Calculated properties

Task: estimate the r2SCAN meta-GGA result for Al4GaAs3Sb2 (R3m, #160).
Answer: cell volume V (hexagonal axes) 759.7 Å³ and number of formula units Z 3

Q: What does r²SCAN+rVV10 give for Tl3AgTe2Se6 (C2/m)?
A: The cell volume V is 648.0 Å³, the number of atoms in the cell is 24 and the volume per atom is 27.00 Å³.

Task: estimate the DFT (PBEsol) result for Sr2ZrSnO6 (I4/m).
Answer: cell volume V 269.3 Å³, number of atoms in the cell 20 and volume per atom 13.46 Å³

Q: What does r2SCAN meta-GGA give for Mn2TmGe (Cmcm, #63)?
A: The cell volume V (Z = 4) is 290.7 Å³.

Q: What does r2SCAN meta-GGA give for Co3GaZr8 (P422, #89)?
A: The cell volume V (Z = 1) is 225.3 Å³ and the volume per atom is 18.78 Å³.

Task: estimate the DFT (PBEsol) result for rock salt zirconium nitride (Fm-3m, #225).
Answer: cell volume V (8 atoms) 94.33 Å³ and volume per atom 11.79 Å³

Task: estimate the r2SCAN meta-GGA result for PtCrS2 (R-3m, #166) (remark: doubtful: it relaxed to a cell whose proportions differ from the given one's by over 8%).
Answer: cell volume V (hexagonal axes) 209.7 Å³ and number of atoms in the cell 12

Task: estimate the r2SCAN meta-GGA result for NbV2Ge2 (P4/mbm, #127).
Answer: cell volume V (Z = 2) 148.8 Å³

Task: estimate the r²SCAN+D3(BJ) result for AlZnCuO3 (P3m1, #156).
Answer: cell volume V (Z = 1) 57.19 Å³

Q: What does r2SCAN meta-GGA give for TaDyPb2O6 (R3, #146)?
A: The cell volume V (hexagonal axes) is 441.0 Å³ and the number of formula units Z is 3.

Q: What does HSE06 hybrid DFT give for SiC (Pbca)?
A: The cell volume V (16 atoms) is 171.7 Å³ and the volume per atom is 10.73 Å³.

Task: estimate the PET-OMat-S+D3(BJ) (machine-learned potential) result for Mo2SSe3 (P3m1).
Answer: cell volume V 114.8 Å³, number of formula units Z 1 and volume per atom 19.14 Å³

Q: What does r2SCAN meta-GGA give for Pd2Ca2O5 (P42/m, #84)?
A: The cell volume V is 232.9 Å³, the number of formula units Z is 2 and the volume per atom is 12.94 Å³.

Task: estimate the SevenNet-l3i5 (machine-learned potential) result for Ru2ZrHfO8 (C222, #21) (remark: not the ground state).
Answer: cell volume V 322.5 Å³ and number of formula units Z 2

Task: estimate the r2SCAN meta-GGA result for Na3Fe2O6 (C2).
Answer: cell volume V (22 atoms) 234.7 Å³ and volume per atom 10.67 Å³

Task: estimate the MACE-MPA-0+D3(BJ) (machine-learned potential) result for ZrHfN2O (Cm, #8).
Answer: cell volume V 359.1 Å³ and number of atoms in the cell 30

Q: What does r2SCAN meta-GGA give for KLaF4 (I41/amd)?
A: The cell volume V (Z = 4) is 407.0 Å³.

Q: What does optB88-vdW give for CuBaSi (P-6m2, #187)?
A: The cell volume V (Z = 1) is 75.60 Å³ and the volume per atom is 25.20 Å³.

Q: What does WC give for Ga3PSb2 (I-4m2, #119)?
A: The cell volume V (12 atoms) is 308.3 Å³.

Task: estimate the r2SCAN meta-GGA result for Zn2Na2KF7 (I4/mmm, #139).
Answer: cell volume V (24 atoms) 316.3 Å³

Task: estimate the r2SCAN meta-GGA result for Ga5Mn2Sc (I4/mmm, #139).
Answer: cell volume V (Z = 2) 248.6 Å³ and volume per atom 15.54 Å³

Q: What does r2SCAN meta-GGA give for Al3Y2Si2 (C2/m, #12)?
A: The cell volume V (14 atoms) is 266.5 Å³ and the volume per atom is 19.04 Å³.

Task: estimate the r²SCAN+rVV10 result for K4SrAs2 (R-3m).
Answer: cell volume V (hexagonal axes, 21 atoms) 908.5 Å³

Q: What does r²SCAN+D3(BJ) give for SrAs2O6 (P63/mcm, #193)?
A: The cell volume V (Z = 2) is 221.9 Å³ and the volume per atom is 12.33 Å³.

Q: What does r2SCAN meta-GGA give for Na3TaSe4 (I-42m)?
A: The cell volume V (Z = 2) is 512.4 Å³.

Task: estimate the GFN1-xTB (tight binding) result for SiGe (P3m1, #156).
Answer: cell volume V 370.1 Å³ and number of atoms in the cell 16

Q: What does r2SCAN meta-GGA give for Mg2Hg5Te7 (R-3m, #166)?
A: The cell volume V (hexagonal axes, 42 atoms) is 1172 Å³ and the volume per atom is 27.90 Å³.

Task: estimate the r²SCAN+rVV10 result for Bi8Pt3Rh (P2/m, #10).
Answer: cell volume V (Z = 1) 312.0 Å³

Q: What does MS-B86bl give for Mo6B3C (Amm2)?
A: The cell volume V (Z = 2) is 225.0 Å³ and the volume per atom is 11.25 Å³.

Task: estimate the MS0 result for Ru2MoTi3 (P4/mmm, #123).
Answer: cell volume V (6 atoms) 89.08 Å³

Task: estimate the r²SCAN+rVV10 result for CsCl-type LiHg (Pm-3m).
Answer: cell volume V (2 atoms) 34.90 Å³

Task: estimate the r²SCAN+rVV10 result for Cu2TlSiSe4 (I-42m, #121).
Answer: cell volume V 364.6 Å³ and number of formula units Z 2